| crystal | symmetry | case | theory | remark | result |
|---|---|---|---|---|---|
| (111̄) M'-type dysprosium orthotantalate surface | - | top layer O, then 2 O, from the bulk band edges | HSE06 | 4f levels left out | surface electron affinity 2.59 eV |
| ZnInF₅ | C2/c | - | r2SCAN | - | stiffness matrix element C44 32.0 GPa; stiffness matrix element C55 60.3 GPa; stiffness matrix element C66 19.4 GPa; stiffness matrix element C15 56.6 GPa; stiffness matrix element C25 -24.0 GPa; stiffness matrix element C35 -15.6 GPa |
| KLiPdF5 | C2/c | - | r2SCAN | - | calculated E_g (direct) 0.87 eV |
| CaCr₃(P₂O₇)₂ | P2₁/c | - | r2SCAN+U | - | Bader volume averaged over Ca sites 13.2 Å3; Bader volume averaged over Cr sites 10.2 Å3; Bader volume averaged over P sites 2.8 Å3; Bader volume averaged over O sites 14.5 Å3 |
| MgZn4S3Te2 | Cm | - | r2SCAN | - | volume 23.6 Å³ per atom |
| V4AuGaC2 | P-6m2 | - | r2SCAN | - | volume 12.1 Å³ per atom |
| Ta₂FePtSn₂ | I4̄2d | point defect V_{Sn}, in the growth that favours it most | r2SCAN with HSE06 band edges | - | defect formation energy with E_F halfway between the VBM and CBM 4.86 eV |
| SrMgSe2 | R-3m | - | r2SCAN+rVV10 | - | stiffness matrix element C11 93.2 GPa; stiffness matrix element C12 36.7 GPa; stiffness matrix element C13 35.2 GPa; stiffness matrix element C33 101 GPa; stiffness matrix element C44 36.7 GPa; stiffness matrix element C14 1.1 GPa |
| Ba2RhSbO6 | Fm-3m | - | r2SCAN | - | plasma frequency 1.21 eV; rms electron group velocity at E_F 1.89 ×10⁵ m/s; interconnect figure of merit ρλ 91.4 ×10⁻¹⁶ Ω m² |
| Zr6Rh5Zn | Immm | - | r2SCAN | - | volume 17.9 Å³ per atom |
| Cs₂VTe₂S | C2/m | - | r2SCAN+rVV10 shifted to the HSE06 gap | - | index of refraction along b at a wavelength of 589 nm 2.11; real part of the refractive index at 589 nm with the electric field 4° off the a axis 2.72; principal refractive index at 589 nm (axis nearly normal to the ab plane) 2.82 |
| Ru(0001)/MgCO₃(101̄4) (calcite type) stack | - | - | r2SCAN+rVV10 with HSE06 band edges | - | electron barrier height 2.82 eV |
| LaNi₄Cu₈ | I4/mmm | - | r2SCAN | - | Bader volume averaged over La sites 19.1 Å3; Bader volume averaged over Ni sites 12.1 Å3; Bader volume averaged over Cu sites 12.5 Å3 |
| LiAc(CN₂)₂ | P2₁/m | - | r2SCAN | - | energy above hull (E_hull) 0.0 meV/atom; cohesive energy 5.82 eV/atom; mass per unit volume 4.78 g cm⁻³; spin-orbit-corrected formation energy per atom -0.885 eV/atom |
| Si2CGe | Fmm2 | - | PBEsol | - | density of states within about 0.4 eV of the Fermi energy 0.102 states/eV per atom |
| ScMgZrZn | P4mm | - | r2SCAN | - | volume 20.5 Å³ per atom |
| (111̄) MgGa₂TeO₆ surface | C2/c | top layer GaO, then MgO | r2SCAN | - | surface energy 0.97 J/m^2 |
| Sn₂SbTe | R3̄m | - | r2SCAN+rVV10 | - | V_zz at the Sn nucleus 1.45 ×10²¹ V/m²; η_Q(Sn) 0.00; V_zz at the Sb nucleus 2.16 ×10²¹ V/m²; η_Q(Sb) 0.00; Sb quadrupolar coupling magnitude 28.3 MHz; frequency of the uppermost Sb NQR line 8.49 MHz |
| Mg₃ZnV₈O₁₆ | C2 | - | r2SCAN+U | without LO-TO splitting | highest Γ-point phonon frequency 676 cm⁻¹ |
| Fr2LiMoBr6 | Fm-3m | - | r2SCAN+U+rVV10 | - | number of electrons in occupied 4d states per Mo atom 4.6; molybdenum 4d band centre (filled states only, valence band top at zero) -2.50 eV; number of electrons in occupied 4p states per Br atom 5.6; bromine 4p band centre (filled states only, valence band top at zero) -1.58 eV |
| Ta₃SBr₇ | Cm | point defect Hᵢ, in the growth that favours it most | r2SCAN+rVV10 with HSE06 band edges | - | energy of formation for net charge +1 with the electron chemical potential at the VBM 0.87 eV; energy of formation for net charge 0 with the electron chemical potential at the VBM 1.28 eV; energy of formation for net charge -1 with the electron chemical potential at the VBM 2.54 eV |
| InCrBr₄ | Cccm | - | r2SCAN+U+rVV10 | - | heat of formation -0.85 eV/atom |
| AlₓGa₁₋ₓN (x = 0.75)/AlₓGa₁₋ₓN (x = 0.1875) heterostructure grown on GaN(0001) | - | - | HSE06 + SOC | this method failed a lab check: barrier for holes | valence band offset E_v(Al₀.₇₅Ga₀.₂₅N) − E_v(Al₀.₁₈₇₅Ga₀.₈₁₂₅N) -0.279 eV |
| AgCuF₅ | C2/m | - | r2SCAN+U+rVV10 | - | energy above hull (E_hull) 42 meV/atom; mass per unit volume 4.46 g cm⁻³ |